DFT results

Ti2VO6 (P42/mnm) was studied in DFT-HSE06, where its calculated lowest direct bandgap equals 2.83 eV.

orthorhombic BaCoP (Cmce, #64) was studied in DFT-r2SCAN, where its density of states at the Fermi energy equals 0.34 per eV per atom.

tetragonal La₂ZrN₂Te₂ (I4/mmm, #139) was studied in DFT-r2SCAN, where its magnitude of the Zr quadrupole coupling constant equals 115 MHz, its maximum zirconium nuclear quadrupole resonance (NQR) frequency equals 34.4 MHz, its Vzz(N) equals -4.20 ×10²¹ V/m², its asymmetry parameter of the electric field gradient at N equals 0.42, its magnitude of the N quadrupole coupling constant equals 2.08 MHz and its maximum nitrogen nuclear quadrupole resonance (NQR) frequency equals 1.78 MHz.

Within r²SCAN with HSE06 band edges, Sn at the Te position in monoclinic P₂Te₂O₉ (Cc, #9) (Wyckoff position 4a at (0.03, 0.47, 0.06), chemical potentials most favourable to the defect) (remark: further charges may be stable) is found to have a formation energy (EF = Eg/2) of 1.35 eV.

Within r²SCAN+rVV10, C7H5ON (P-1) is found to have an electron effective mass along a direction 24° from the reciprocal axis c* of 0.76 m0, an electron m* at 16° relative to [101] of 5.2 m0 and an electron m* at 20° relative to [11̄0] of 11 m0.

Within DFT-r2SCAN, cubic MoCr₂ (Fd3̄m, #227) is found to have an unscreened plasma energy of the conduction electrons of 3.51 eV, a lowest plasmon excitation energy of 10.88 eV, a solar absorptance of an opaque sample of 37 %, a visible light transmittance of a 10 nm film of 11 % and an interband ε2 averaged over 800–2500 nm of 51.

orthorhombic Rb₂CuF₄ (Cmce, #64) was studied in r²SCAN+U, where its minimum copper–fluorine bond distance d_min equals 1.91 Å and its minimum rubidium–fluorine bond distance d_min equals 2.81 Å.

orthorhombic Y₆Ag₅Ge (Cmmm, #65) was studied in DFT-r2SCAN, where its average Bader volume of Y equals 17.0 Å^3, its average Bader volume of Ag equals 29.8 Å^3 and its average Bader volume of Ge equals 32.3 Å^3.

rhombohedral Co₈Rh₁₅TiS₃₂ (R3m, #160) was studied in DFT-HSE06, where its calculated bandgap equals 0.00 eV.

Within TM, the (110) surface of SrHN (Cmcm) (12.0 Å film) is found to have a surface energy γ of 0.63 J/m^2.

Within r²SCAN+rVV10 with HSE06 band edges, the Tl vacancy in cubic Tl₃VSe₄ (I4̄3m, #217) (remark: further charges may be stable) is found to have a (0/-) defect level above the top of the valence band of 0.26 eV and a (0/-) defect level below the bottom of the conduction band of 2.04 eV.

Within SevenNet-0 (machine-learned potential), the neutral In vacancy in tetragonal In₂Al₅Sb₇ (I4̄m2, #119) (pure-element reservoirs, 28-atom supercell) is found to have a formation enthalpy of 1.35 eV.

Within r²SCAN+rVV10, trigonal Mg₅Te₄S (P3m1, #156) (300 K) is found to have a third-order force as a percentage of the second-order force for classical thermal displacements of 23, a percent of heat-carrying phonon scattering due to four-phonon processes of 16 and a percentage contribution of tunneling to thermal conductivity of 2.

Cs2PuO4 (I4/mmm) was studied in r²SCAN+U, where its heat of formation equals -2.44 eV per atom.

Within r²SCAN+rVV10, orthorhombic lanthanum yttrium sulfide (LaYS₃) (Pnma, #62) is found to have an average on-site harmonic force constant for lanthanum of 106 N/m, an average on-site harmonic force constant for yttrium of 155 N/m and an average on-site harmonic force constant for sulfur of 101 N/m.

Within r²SCAN+U, monoclinic vanadium(III) sulfate (V₂(SO₄)₃) (C2/c, #15) is found to have a per-axis rms displacement of V atoms from equilibrium at 0 K of 0.039 Å, a per-axis rms displacement of S atoms from equilibrium at 0 K of 0.040 Å and a per-axis rms displacement of O atoms from equilibrium at 0 K of 0.061 Å.

Within DFT-r2SCAN, triclinic AgH₂As₃O₉ (P1̄, #2) is found to have an elastic tensor component C24 of -1.2 GPa, an elastic tensor component C25 of -12.8 GPa, an elastic tensor component C26 of 0.2 GPa, an elastic tensor component C34 of -6.4 GPa, an elastic tensor component C35 of 7.0 GPa and an elastic tensor component C36 of 0.3 GPa.

Within DFT-PBEsol, hexagonal CoNi₃SiGe (P6̄m2, #187) is found to have a cell volume per atom of 11.0 A^3/atom.

Within DFT-r2SCAN, rhombohedral Li₄Dy₃ScS₈ (R3̄m, #166) is found to have a hole effective mass in the ab plane of 2.1 m0 and a hole effective mass along the c axis of 0.46 m0.

Within DFT-r2SCAN, orthorhombic Cs₂PbGeO₄ (Pmmn, #59) is found to have a cell volume per atom of 21.4 A^3/atom.

Within DFT-r2SCAN, ZrAl3-type MnPd₃ is found to have a wavenumber shift per unit pressure of the highest-lying mode of 3.4 cm-1/GPa, a mode Grüneisen parameter γ of the highest optical phonon of 2.51, a lowest Grüneisen parameter among modes from 50 cm-1 upward of 2.3 and a modulus of volume elasticity of 162 GPa.

monoclinic K₂H₂Te (C2/c, #15) was studied in DFT (LDA), where its lowest zone-centre optic mode frequency (negative when imaginary) equals -84.09 1/cm.

triclinic C₁₀H₉Cl₂HgN₃ (P1̄, #2) was studied in DFT-HSE06, where its calculated lowest direct bandgap equals 3.63 eV, its bandgap calculated with spin–orbit coupling (SOC) equals 3.46 eV and its calculated SOC-corrected minimum direct gap equals 3.63 eV.

monoclinic BaAgAsTe₃ (P2₁/m, #11) was studied in r²SCAN+rVV10, where its electron occupation of the 4p subshell per arsenic atom equals 2.9, its occupied As 4p band centre relative to the VBM equals -4.35 eV, its electron occupation of the 5s subshell per tellurium atom equals 1.9, its occupied Te 5s band centre relative to the VBM equals -10.94 eV, its electron occupation of the 5p subshell per tellurium atom equals 4.7 and its occupied Te 5p band centre relative to the VBM equals -2.45 eV.